DFT results

formula; space group; theory; cell volume [Å³]; number of atoms in the cell
V5Al; Cmmm; DFT-r2SCAN; 162.9; 12